Calculations on BeO4Zn3 (No. 121) with r²SCAN yield a ratio of bulk modulus to shear modulus of 2.70, a longitudinal wave velocity of 6.76 km/s, a transverse speed of sound of 3.36 km/s, an average sound speed v_avg of 3.78 km/s, a θ_Debye of 517 K and a minimum lattice thermal conductivity κ_min of 1.6 W/(m·K). With r2SCAN+rVV10, we obtain for Bi2Si2Zn (No. 166) a magnetic moment per atom of 0.00 μB per atom. With r2SCAN with HSE06 band edges, we obtain for the Si self-interstitial (Si_i) in La2O7Si2 (No. 1) (at the defect's most favorable μ limit) (remark: further charges may be stable) an E_f(q = +4, EF = E_VBM) of -11.05 eV, an E_f(q = +3, EF = E_VBM) of -7.04 eV, an E_f(q = +2, EF = E_VBM) of -4.14 eV, an E_f(q = +1, EF = E_VBM) of 0.41 eV and an E_f(q = 0, EF = E_VBM) of 5.08 eV. With r²SCAN, we obtain for LaNiP2Sc (No. 186) a V/N of 19.0 Å³/atom. With r2SCAN+rVV10, we obtain for Ge2As2Te5 (P-3m1) a ∂Eg/∂p of -92.6 meV/GPa, a computed dE_g/d ln V of 3.39 eV and a bulk modulus of 36.6 GPa. Calculations on C10H14B2Cl4MnN2O4 (P-1) with r2SCAN+rVV10 yield a principal EFG component Vzz at the N site of 1.44 ×10²¹ V/m², a quadrupole asymmetry parameter for nitrogen of 0.56, a magnitude of e²qQ/h at the N site of 0.711 MHz, a maximum nitrogen nuclear quadrupole resonance (NQR) frequency of 0.633 MHz, a principal EFG component Vzz at the Mn site of -1.86 ×10²¹ V/m² and a quadrupole asymmetry parameter for manganese of 0.46. With r²SCAN, we obtain for LaIr4In2Ge4 (I-42m) a DOS(EF) of 0.26 per eV per atom. Calculations on AgF6Zn2 (No. 136) with r²SCAN yield a mean Ag spin magnetic moment including the spin polarization it induces of 1 μ_B. Calculations on S7Sn3TeTi (No. 156) (+2.4% axial strain in the [11-20] direction) with r2SCAN+rVV10 (remark: doubtful: the average over energy may be far from the value at the Fermi level itself, and can even change the other way) yield a N(E) within ~0.4 eV of EF of 0.273 states/eV per atom. Calculations on a thin (110)-oriented layer of InPt2Sc (thickness ≈ 7 Å, Sn substituted for the outermost In) with v2-sregTM (remark: doubtful) yield a WF of 4.28 eV. With r²SCAN, we obtain for a largely disordered PbPt/a-HfO2 stack, interfacial oxygen 4.5 nm⁻² (remark: a learned potential made the glass; this method failed its lab check) a Φm,eff of 5.373 eV. With r²SCAN, we obtain for Ni3ZnB2 (C2/m) an optical absorption per unit volume of a small spherical particle in water between 400 and 700 nm of 15 μm²/μm³ and an optical absorption per unit volume of a small spherical particle in water between 700 and 1350 nm of 6.3 μm²/μm³. Calculations on BaSrAuBi (F-43m) with r2SCAN+rVV10 yield a V/N of 33.3 Å³/atom. With r2SCAN+rVV10, we obtain for non-crystalline Zr0.63Si0.29Y0.08O1.96 (remark: a learned potential made the glass) a Cahill-Pohl minimum thermal conductivity at 300 K of 1.1 W/(m·K), a glass-limit thermal conductivity from Cahill's formula for T ≫ ΘD of 1.2 W/(m·K), a longitudinal sound velocity of 5.88 km/s and a vT of 3.15 km/s. With r2SCAN0, we obtain for CrP4 (C2/c) a computed band gap of 1.65 eV. With r2SCAN+rVV10, we obtain for As2FrNa5 (No. 71) a V/N of 32.9 Å³/atom.